Computed values

Q: What does r²SCAN give for interstitial Fe complexed with B on a lattice site in silicon-I?
A: The association energy (positive = bound) for B_Si[1-] + Fe_i[1+] → (B_Si–Fe_i)[0] is 0.70 eV.

Task: estimate the HSE result for a substitutional Y impurity at the Zr site complexed with a substitutional Ca impurity at the Zr site in baddeleyite (zirconia) (remark: the host may rearrange around Ca_Zr–Y_Zr(0); the host may rearrange around Ca_Zr(0)).
Answer: association energy (positive = bound) for Ca_Zr[0] + Y_Zr[0] → (Ca_Zr–Y_Zr)[0] 0.82 eV

Task: estimate the HSE result for a vacant As site complexed with a substitutional Be impurity at the Ga site in zincblende gallium arsenide (remark: v_As can rearrange into a lower defect).
Answer: association energy (positive = bound) for Be_Ga[1-] + Va_As[3+] → (Be_Ga–Va_As)[2+] 1.06 eV and association energy (positive = bound) for Be_Ga[1-] + Va_As[1+] → (Be_Ga–Va_As)[0] 0.56 eV

Task: estimate the PBE0 result for Al on Zn's site next to a vacancy of In in InGaZnO4 in P2/m (an ordered alloy) (remark: Al_Zn–v_In can rearrange into a lower defect).
Answer: association energy (positive = bound) for Al_Zn[1+] + Va_In[2-] → (Al_Zn–Va_In)[1-] 0.75 eV and association energy (positive = bound) for Al_Zn[1+] + Va_In[3-] → (Al_Zn–Va_In)[2-] 0.94 eV

Q: What does PBE0 give for a substitutional N impurity at the O site complexed with a substitutional B impurity at the Mg site in magnesium oxide in Fm-3m?
A: The association energy (positive = bound) for B_Mg[1+] + N_O[1-] → (B_Mg–N_O)[0] is 2.11 eV and the association energy (positive = bound) for B_Mg[1-] + N_O[1-] → (B_Mg–N_O)[2-] is 1.55 eV.

Q: What does HSE give for a native F interstitial complexed with a substitutional Na impurity at the Ca site in fluorite calcium fluoride?
A: The association energy (positive = bound) for Na_Ca[0] + F_i[0] → (Na_Ca–F_i)[0] is 0.49 eV, the association energy (positive = bound) for Na_Ca[1-] + F_i[0] → (Na_Ca–F_i)[1-] is 0.22 eV and the association energy (positive = bound) for Na_Ca[1-] + F_i[1-] → (Na_Ca–F_i)[2-] is -0.38 eV.

Q: What does HSE give for Si on a lattice site complexed with Al on a lattice site in diamond (carbon)?
A: The association energy (positive = bound) for Al_C[1+] + Si_C[0] → (Al_C–Si_C)[1+] is 1.14 eV, the association energy (positive = bound) for Al_C[0] + Si_C[0] → (Al_C–Si_C)[0] is -1.38 eV, the association energy (positive = bound) for Al_C[1-] + Si_C[0] → (Al_C–Si_C)[1-] is -3.58 eV and the association energy (positive = bound) for Al_C[1-] + Si_C[0] + 2 e⁻ → (Al_C–Si_C)[3-] is -3.47 eV.

Task: estimate the HSE result for C on O's site next to P on Si's site in alpha-quartz SiO2 in P3221.
Answer: association energy (positive = bound) for C_O[1-] + P_Si[1+] → (C_O–P_Si)[0] 2.49 eV

Task: estimate the r²SCAN result for a vacant Y site complexed with a substitutional Ca impurity at the Y site in cubic yttrium oxide in Ia-3 (remark: the host may rearrange around Ca_Y–v_Y(+1); the host may rearrange around v_Y(+2); a lower state of v_Y(+2) may be missing).
Answer: association energy (positive = bound) for Ca_Y[1-] + Va_Y[2+] → (Ca_Y–Va_Y)[1+] 0.73 eV

Task: estimate the HSE result for a substitutional W impurity at the Hf site complexed with a substitutional C impurity at the O site in monoclinic hafnium oxide (remark: the host may rearrange around C_O–W_Hf(+4); C_O–W_Hf can rearrange into a lower defect).
Answer: association energy (positive = bound) for C_O[3+] + W_Hf[1+] → (C_O–W_Hf)[4+] 0.47 eV

Task: estimate the r²SCAN result for a vacant C site complexed with a substitutional Ti impurity at the Si site in 4H-silicon carbide.
Answer: association energy (positive = bound) for Ti_Si[0] + Va_C[2+] → (Ti_Si–Va_C)[2+] 0.78 eV, association energy (positive = bound) for Ti_Si[0] + Va_C[1+] → (Ti_Si–Va_C)[1+] 1.50 eV, association energy (positive = bound) for Ti_Si[0] + Va_C[0] → (Ti_Si–Va_C)[0] 1.95 eV, association energy (positive = bound) for Ti_Si[0] + Va_C[1-] → (Ti_Si–Va_C)[1-] 2.64 eV and association energy (positive = bound) for Ti_Si[0] + Va_C[2-] → (Ti_Si–Va_C)[2-] 2.89 eV

Task: estimate the HSE result for interstitial O complexed with In on a lattice site in diamond-cubic germanium.
Answer: association energy (positive = bound) for p-type limit, EF = Ev -0.07 eV, association energy (positive = bound) for EF = Ev + Eg/2 -0.07 eV, association energy (positive = bound) for n-type limit, EF = Ec -0.07 eV and association energy (positive = bound) for neutral defects -0.07 eV

Task: estimate the HSE result for a native N interstitial complexed with a substitutional As impurity at the N site in alpha-gallium nitride (remark: As_N–N_i(-1) is lower with its parts further apart).
Answer: association energy (positive = bound) for As_N[0] + N_i[1-] → (As_N–N_i)[1-] -0.43 eV

Q: What does r²SCAN give for an oxygen–germanium divacancy in rutile germanium dioxide (remark: the host may rearrange around v_Ge–v_O(+1); v_Ge–v_O can rearrange into a lower defect; the host may rearrange around v_Ge(-1); v_Ge can rearrange into a lower defect)?
A: The association energy (positive = bound) for Va_Ge[1-] + Va_O[2+] → (Va_Ge–Va_O)[1+] is 2.94 eV.

Task: estimate the PBE0 result for a vacant Ga site complexed with a substitutional S impurity at the O site in beta-gallium oxide in C2/m (remark: S_O–v_Ga(+3) can rearrange into a lower defect; S_O–v_Ga can rearrange into a lower defect; v_Ga(+1) can rearrange into a lower defect; the host may rearrange around v_Ga(+1); v_Ga can rearrange into a lower defect).
Answer: association energy (positive = bound) for S_O[2+] + Va_Ga[1+] → (S_O–Va_Ga)[3+] 6.89 eV

Q: What does HSE give for a substitutional Zn impurity at the In site complexed with a substitutional Sn impurity at the In site in bixbyite indium oxide?
A: The association energy (positive = bound) for EF = Ev + Eg/2 is 0.47 eV, the association energy (positive = bound) for n-type limit, EF = Ec is 0.47 eV and the association energy (positive = bound) for neutral defects is 2.27 eV.

Q: What does HSE give for C on Si's site next to a vacancy of Ge in zinc-blende SiGe in F-43m (an ordered alloy) (remark: C_Si–v_Ge(-2) can rearrange into a lower defect; C_Si(0) can rearrange into a lower defect; v_Ge(-2) can rearrange into a lower defect)?
A: The association energy (positive = bound) for C_Si[0] + Va_Ge[2-] → (C_Si–Va_Ge)[2-] is 0.34 eV.

Task: estimate the HSE result for Hf on Si's site next to interstitial O in beta-Si3N4 in P63/m (remark: the host may rearrange around O_i(-2)).
Answer: association energy (positive = bound) for EF = Ev + Eg/2 1.29 eV

Q: What does HSE give for interstitial H complexed with a vacant Si site in hafnium silicate in I41/amd (remark: the host may rearrange around v_Si–H_i(+1); v_Si(+2) can rearrange into a lower defect; the host may rearrange around v_Si(+2); v_Si can rearrange into a lower defect)?
A: The association energy (positive = bound) for p-type limit, EF = Ev is 2.01 eV.

Q: What does r²SCAN give for a substitutional N impurity at the O site complexed with a substitutional Ge impurity at the La site in hexagonal lanthanum oxide in P-3m1 (remark: the host may rearrange around Ge_La–N_O(-2))?
A: The association energy (positive = bound) for Ge_La[1-] + N_O[1-] → (Ge_La–N_O)[2-] is 0.46 eV.

Q: What does HSE give for interstitial H complexed with interstitial H in cubic boron arsenide?
A: The association energy (positive = bound) for p-type limit, EF = Ev is 0.84 eV, the association energy (positive = bound) for EF = Ev + Eg/2 is 2.11 eV, the association energy (positive = bound) for n-type limit, EF = Ec is 0.40 eV and the association energy (positive = bound) for neutral defects is 2.11 eV.

Task: estimate the HSE result for C on N's site next to N on O's site in Si2N2O in Cmc21.
Answer: association energy (positive = bound) for p-type limit, EF = Ev 0.85 eV, association energy (positive = bound) for EF = Ev + Eg/2 -0.52 eV, association energy (positive = bound) for n-type limit, EF = Ec -0.66 eV and association energy (positive = bound) for neutral defects 0.23 eV

Q: What does r²SCAN give for a substitutional Y impurity at the Hf site complexed with a substitutional Ga impurity at the Hf site in HZO in Pc (an ordered alloy) (remark: the host may rearrange around Ga_Hf–Y_Hf(0))?
A: The association energy (positive = bound) for Ga_Hf[0] + Y_Hf[0] → (Ga_Hf–Y_Hf)[0] is 0.07 eV.

Task: estimate the r²SCAN result for a vacant N site complexed with antisite B on the N sublattice in hexagonal boron nitride (remark: B_N–v_N(-2) has rearranged away from the named sites).
Answer: association energy (positive = bound) for B_N[1-] + Va_N[1-] → (B_N–Va_N)[2-] 1.01 eV